- Ti₂Rh₂Sn (space group P4/mbm): r2SCAN electrons per atom (filled shells, Ti 3d) 2.8, band centre from the Fermi level (filled shells, Ti 3d) -2.35 eV, electrons per atom (filled shells, Rh 4d) 8.3, band centre from the Fermi level (filled shells, Rh 4d) -3.15 eV, electrons per atom (filled shells, Sn 5s) 1.4, band centre from the Fermi level (filled shells, Sn 5s) -8.12 eV
- Ti₄ZnC₂S (space group P6̄m2): r2SCAN electrons per atom (filled shells, S 3p) 4.6, band centre from the Fermi level (filled shells, S 3p) -5.05 eV